DFT results

When NaCuP6O16 (space group C2/m) is calculated with N12, the cell volume V (Z = 2) is 590.4 Å³.
We ran DFT (PBEsol) on Ba2SrHg3 intermetallic (space group P-3m1) and found that its cell volume V (6 atoms) is 197.3 Å³.
When CoPd intermetallic (space group R-3m) is calculated with MEAM (force field), the cell volume V (hexagonal axes) is 78.95 Å³ and the number of formula units Z is 3.
When HfMo4 intermetallic (space group R-3m) is calculated with PET-OMat-S (machine-learned potential), the cell volume V (hexagonal axes, Z = 3) is 249.6 Å³ and the volume per atom is 16.64 Å³.
When SiMoN2 (space group P4/mmm) is calculated with DFT (r2SCAN), the cell volume V is 39.60 Å³ and the number of formula units Z is 1.
We ran optB86b-vdW on LaSiI (space group P-3m1) and found that its cell volume V (6 atoms) is 181.1 Å³ and its volume per atom is 30.18 Å³.
We ran GFN1-xTB (tight binding) on GeSi3 (space group R3m) and found that its cell volume V (hexagonal axes) is 270.4 Å³ and its number of atoms in the cell is 12.
When LiClO2 (space group P42/ncm) is calculated with r2SCAN+rVV10, the cell volume V (16 atoms) is 218.6 Å³.
We ran DFT (r2SCAN) on SnTe3O8 (space group Ia-3) and found that its cell volume V (96 atoms) is 1427 Å³.
We ran PBEsol+D3(BJ) on Cs2RbKCl2F2 (space group P2/m) and found that its cell volume V is 241.6 Å³ and its number of formula units Z is 1.
We ran DFT (r2SCAN) on MgAuZn2 intermetallic (space group Fm-3m) and found that its cell volume V is 250.6 Å³, its number of atoms in the cell is 16 and its volume per atom is 15.66 Å³.
When ilmenite CoTiO3 is calculated with rigid-ion Morse (force field), the cell volume V (hexagonal axes) is 318.0 Å³ and the number of atoms in the cell is 30.
We ran DFT (PBE) on InAlPSb (space group Pmm2) and found that its cell volume V (12 atoms) is 331.2 Å³.
We ran DFT (r2SCAN) on ZrFeAl2 (space group P21/m) and found that its cell volume V (Z = 2) is 129.9 Å³ and its volume per atom is 16.24 Å³.
When CaPt2Al9 intermetallic (space group P6/mmm) is calculated with DFT (PBE), the cell volume V (12 atoms) is 229.7 Å³.
When bismuth selenide (BiSe2) (space group C2/m) is calculated with HSE06+D3, the cell volume V is 668.6 Å³ and the number of atoms in the cell is 24.
We ran rVV10 on C6H2F4 (space group P21/c) and found that its cell volume V (24 atoms) is 261.5 Å³.
We ran DFT (LDA) on Pt2AgGa2 intermetallic (space group P-3m1) and found that its cell volume V (5 atoms) is 82.57 Å³.
When V2WNb intermetallic (space group Fm-3m) is calculated with PET-OMat-S (machine-learned potential), the cell volume V is 244.0 Å³, the number of formula units Z is 4 and the volume per atom is 15.25 Å³.
When PbGeO4 (space group Cmmm) is calculated with SevenNet-0 (machine-learned potential), the cell volume V is 145.1 Å³ and the number of formula units Z is 2.
We ran DFT (PBEsol) on Sr2PH (space group P4/mmm) and found that its cell volume V is 96.57 Å³ and its number of formula units Z is 1.
We ran DFT (PBE) on lanthanum iridium silicide (La2IrSi3) (space group P6/mmm) and found that its cell volume V is 260.8 Å³ and its number of formula units Z is 2.
We ran PET-OMAD-S (machine-learned potential) on TiTaWAl5 (space group P4/mmm) and found that its cell volume V is 125.5 Å³ and its number of formula units Z is 1.
We ran r2SCAN+rVV10 on sodium manganese protactinium selenide (Na2MnPa2Se6) (space group C2/m) and found that its cell volume V (22 atoms) is 597.1 Å³.